Hf4Ru3Ir [I4/mmm] was studied in DFT-r2SCAN, where its net spin magnetic moment including spin–orbit interaction equals 0.33 μB per formula unit.
Within r2SCAN+U, Ac5Np2O12 [P1] is found to have a net spin magnetic moment including spin–orbit interaction of 4.72 μB per formula unit.
Within DFT-r2SCAN, PbBi6O12 [R-3] is found to have a net spin magnetic moment including spin–orbit interaction of 1.87 μB per formula unit.